DFT results

Q: What does r2SCAN give for Ca<sub>2</sub>AlGaO<sub>5</sub> [Cm, #8]?
A: The maximum phonon frequency at Γ (simulation cell) is 804.0 cm-1 and the alloy formation enthalpy from the Fmmm parent compounds Ca<sub>2</sub>Al<sub>2</sub>O<sub>5</sub> and Ca<sub>2</sub>Ga<sub>2</sub>O<sub>5</sub> is 0.954 meV per atom.

Task: estimate the SevenNet-0 (machine-learned potential) result for TlCu<sub>2</sub>NbS<sub>4</sub> [Ama2, #40].
Answer: maximum phonon frequency at Γ (simulation cell) 413.8 cm-1

Q: What does PBEsol give for Sr<sub>3</sub>CaSO<sub>3</sub> [Pm-3m, #221]?
A: The maximum phonon frequency at Γ (simulation cell) is 357.0 cm-1, the Voigt-Reuss-Hill Poisson ratio ν<sub>VRH</sub> is 0.227, the isotropic aggregate V<sub>P</sub> is 5.880 km/s, the v<sub>t</sub> (polycrystal) is 3.496 km/s and the Debye temperature from elastic constants is 430.9 K.

Q: What does MACE-MPA-0 (machine-learned potential) give for Pt<sub>12</sub>AlGa<sub>3</sub> [P-42m, #111]?
A: The maximum phonon frequency at Γ (simulation cell) is 316.4 cm-1 and the alloy formation enthalpy from the I4/mcm parent compounds Pt<sub>3</sub>Al and Pt<sub>3</sub>Ga is 0.454 meV per atom.

Q: What does r2SCAN give for CsAuZnTe<sub>2</sub> [Cmme, #67]?
A: The maximum phonon frequency at Γ (simulation cell) is 189.8 cm-1.

Q: What does r2SCAN give for Hf<sub>4</sub>SbAs<sub>3</sub>Bi<sub>4</sub> [I4mm, #107]?
A: The maximum phonon frequency at Γ (simulation cell) is 199.9 cm-1.

Q: What does vdW-DF2 give for CaMgVI<sub>6</sub> [P312, #149]?
A: The maximum phonon frequency at Γ (simulation cell) is 201.3 cm-1, the maximum spin magnetic moment on a single atom is 2.623 μB and the alloy formation enthalpy from the P-31m parent compounds Mg<sub>2</sub>VI<sub>6</sub> and Ca<sub>2</sub>VI<sub>6</sub> is 4.376 meV per atom.

Task: estimate the r2SCAN result for SrAgO<sub>2</sub> [C2/m, #12].
Answer: maximum phonon frequency at Γ (simulation cell) 515.3 cm-1

Q: What does PBEsol give for RbZnI3 [Cmc21]?
A: The maximum phonon frequency at Γ (simulation cell) is 195.2 cm-1.